Simulation summary

Calculations on orthorhombic Pb3SnSTe3 (space group No. 25) with optB88-vdW yield a volume of the unit cell (8 atoms) of 276.3 Å³.
Calculations on TaSi (space group Fm-3m) with r2SCAN meta-GGA yield a volume of the unit cell of 134.8 Å³, a number of atoms in the cell of 8 and a volume per atom of 16.85 Å³.